{"formula": "Ge1 Te4 Zr1", "sg": "Cmc21", "xc": "r2SCAN+rVV10", "magnetization M [μ_B/atom]": 0.00}
{"formula": "La6ReO12", "sg": "R-3", "xc": "r²SCAN", "remark": "the magnetic order is undecided", "magnetization M [μ_B/atom]": 0.05}
{"formula": "Fe3 Mn1 Ni1 Pd1", "sg": "Pm", "xc": "PBEsol", "remark": "doubtful", "magnetization M [μ_B/atom]": 0.90}
{"formula": "Ag1 Cl6 Li4", "sg": "Cc", "xc": "r²SCAN", "magnetization M [μ_B/atom]": 0.00}
{"formula": "La2 Sr1 Y1", "sg": "R3m", "xc": "r²SCAN", "magnetization M [μ_B/atom]": 0.13}
{"formula": "Co1 Ni1", "case": "(001) slab, approximately 8 Å in thickness, {10-11}-oriented in the parent hexagonal frame, iridium in place of the outermost cobalt", "xc": "PBEsol", "magnetization M [μ_B/atom]": 0.84}
{"formula": "La1 Mn4 Si4 Y1", "sg": "P4/mmm", "xc": "r²SCAN", "magnetization M [μ_B/atom]": 0.00}
{"formula": "Au3 Ni4", "sg": "I4/mmm", "case": "(100) surface, film 6.9 angstroms in thickness", "xc": "PBEsol", "magnetization M [μ_B/atom]": 0.36}